First-principles data

Q: What does DFT-r2SCAN give for Ag2Au4Ga3 [Cmce]?
A: The resistivity times mean free path along worst axis is 15.8 ×10⁻¹⁶ Ω m².

Task: estimate the DFT-r2SCAN result for Zr₄GaN₂ [Cmcm, No. 63].
Answer: resistivity times mean free path along worst axis 40.6 ×10⁻¹⁶ Ω m²